Simulation summary

BaAu4Al4 (P42/nmc); r2SCAN; interband ε_2 at 0.5 eV 93; interband ε_2 at 0.75 eV 49; interband ε_2 at 1 eV 37; interband ε_2 at 1.25 eV 31; interband ε_2 at 1.5 eV 24; interband ε_2 at 2 eV 17
bilayer with bismuth oxyiodide on top of In2Se3-tet; r²SCAN+rVV10 with HSE06 band edges; conduction band offset (BiOI relative to In2Se3-tet) -0.785 eV
ZnGa3ON3 (P1, triclinic), lithium on the zinc site (LiZn), site 1a at 0.16 0.82 0.25; r²SCAN with HSE06 band edges (remark: further charges may be stable); unpaired electron count at charge 0 1; unpaired electron count at charge -1 0.00
Nb3Ru4Al (P4/mmm, tetragonal), (1 1 0) face, 4.3 Å film; HISS (remark: doubtful: it includes the strain energy of another functional's geometry); surface energy γ 2.53 J/m^2
SrSnSeS (Pmm2, orthorhombic), holes; HSE06 with spin–orbit coupling; maximum power factor per unit relaxation time (PF/τ) at 300 K 9.3 ×10¹⁰ W/(m K² s); maximum power factor per unit relaxation time (PF/τ) at 600 K 29 ×10¹⁰ W/(m K² s); maximum power factor per unit relaxation time (PF/τ) at 900 K 55 ×10¹⁰ W/(m K² s)
Cs5ClF4 (C2/m, monoclinic); r²SCAN+rVV10; average Cs Bader charge 0.88 e; average Cl Bader charge -0.84 e; average F Bader charge -0.89 e
Pnma Co2Si(100) on C2/c Y2SiO5(20-1); r²SCAN+rVV10; d_min (film–substrate) 1.85 Å; dipole-induced potential shift at the interface 0.75 eV
Y3Ag3Ga8 (Immm), (100) surface, ending in Y3Ag3Ga8 over Y3Ag3Ga8; r2SCAN; electron work function 4.28 eV
K2ReI4Cl2 (C2/m, monoclinic); r²SCAN+rVV10; m_h* normal to the bc plane 1.1 m_e; m*_h,∥c 2.5 m_e; hole mass along the b-axis 2.5 m_e
Sr2CdCl6 (P21/c, monoclinic); r²SCAN+rVV10; principal component of the electric field gradient at the strontium site -3.35 ×10²¹ V/m²; electric field gradient asymmetry η at the strontium nucleus 0.16; modulus of the strontium nuclear quadrupole coupling e²Qq/h 24.7 MHz; highest pure quadrupole resonance frequency of strontium 4.11 MHz; principal component of the electric field gradient at the cadmium site -3.96 ×10²¹ V/m²; electric field gradient asymmetry η at the cadmium nucleus 0.97
CdSc2O2 (I4/mmm, tetragonal); r²SCAN with the coupling to phonons; electronic heat capacity coefficient calculated with r2SCAN, after any correction for spin-orbit interaction 2.93 mJ/(mol K²)
antifluorite dimagnesium carbide, silicon on the carbon site (SiC), in the growth that favours it most; r²SCAN with HSE06 band edges (remark: further charges may be stable); formation energy (E_F = E_g/2) 1.37 eV
Pd2ZrAl (R-3m, rhombohedral); r2SCAN; average Pd Bader charge -1.50 e; average Zr Bader charge 1.73 e; average Al Bader charge 1.26 e
KSrP (F-43m, cubic); vdW-DF2; lowest zone-center optical phonon frequency (negative if imaginary) 129.1 cm^-1
Hf6Nb2WIn3 (Cmmm, orthorhombic); PBEsol+DMFT; largest long-lived d-shell local moment in the paramagnetic state 0.143 μB; maximum short-time (τ = 0) d-shell moment 1.716 μB; QP mass enhancement 1.043
α-bismuth tantalate, O 1s core level, reference: IrO2, in space group 136; r2SCAN; binding energy below the valence band edge 528.02 eV; XPS binding energy shift -1.98 eV; initial-state contribution to the binding energy shift -3.20 eV; relaxation contribution to the binding energy shift 1.22 eV